LuCo2Ge2 in I4/mmm, No. 139 by MACE-MPA-0 (machine-learned potential) → volume 15.5 Å³/atom
La2MgZn4Ga3 in P-4m2, No. 115 by r2SCAN → states at the Fermi level per eV per atom of its element (La 5d) 0.73, states at the Fermi level per eV per atom of its element (La 4f) 0.079, states at the Fermi level per eV per atom of its element (Zn 3d) 0.011, states at the Fermi level per eV per atom of its element (Ga 4s) 0.019, states at the Fermi level per eV per atom of its element (Ga 4p) 0.30
C6H3Cl3 in C2/c, No. 15 by PBEsol+D3(BJ) → hole mass (harmonic mean over directions) 2.181 m_e
NaLi2AsO4 in Pmn21, No. 31 by r2SCAN → largest longitudinal e 0.73 C/m², largest longitudinal d 9.8 pC/N, largest shear d 14.7 pC/N, size of hydrostatic d 3.1 pC/N, largest longitudinal g 155 mV m/N, largest thickness coupling k2 8.2 %
Ba2AgSb in Fm-3m, No. 225, oxygen on the antimony site (OSb), defect formation energy minimized over growth conditions by r2SCAN+rVV10 with HSE06 band edges → formation energy with Fermi level at valence band top (charge +1) 2.19 eV, formation energy with Fermi level at valence band top (charge 0) 2.41 eV
MnSbO in P4/nmm by r2SCAN+rVV10 → magnetic moment 0.00 μB/atom
a-Nb28.57O71.43, bismuth on the niobium site (BiNb) by HSE06 (remark: this method failed its lab check; a learned potential made the glass; the carrier often lies away from the defect) → standard deviation over sites of the transition level above valence band (-2/-3) 0.09 eV
bilayer with MoSeS on top of WSeS by HSE06 with r2SCAN's spin-orbit shift → theoretical lower sheet's gap 1.904 eV, theoretical upper sheet's gap 1.938 eV
Mg5ZrTa3 in C2/m, No. 12, ordered, space group C2/m, 50% unlike pairs by HSE06 (remark: doubtful: it includes the strain energy of another functional's geometry) → formation energy 0.13 eV/atom
Na5CuN2 in I4/mmm by mBEEF → density of states within about 0.2 eV of the Fermi level 0.307 states/eV per atom
Cs3Al2H3F6 in P63/m, No. 176 by DD-RSH-CAM → theoretical band gap by DD-RSH-CAM 7.93 eV
ordered Mg0.5Zn0.5Se in R3m, No. 160 by r2SCAN+rVV10 → rms displacement along one axis at 298 K (Mg) 0.121 Å, rms displacement along one axis at 298 K (Zn) 0.120 Å, rms displacement along one axis at 298 K (Se) 0.108 Å
Ba5Pd2In in I4/mcm, No. 140 by r2SCAN (remark: metallic, and in good metals electrons carry most of the heat) → bulk over shear modulus 2.46, longitudinal sound speed 2.56 km/s, transverse sound speed 1.31 km/s, mean sound speed 1.47 km/s, Debye temperature 130 K, minimum lattice thermal conductivity 0.25 W/(m K)
NbSn2S6 in C2/m by r2SCAN+D3(BJ) → mean distance from S to its 3 nearest neighbours 2.545 Å
a-Ge46As11Se31S12 by r2SCAN+rVV10 (remark: a learned potential made the glass) → density 4.53 g/cm³
YCr6Ge6 in Amm2, No. 38 by r2SCAN → shear modulus 79.8 GPa, Young's modulus 182 GPa, Poisson ratio 0.14, density 6.75 g/cm³, hydrostatic bulk modulus 79.7 GPa, universal anisotropy index 0.24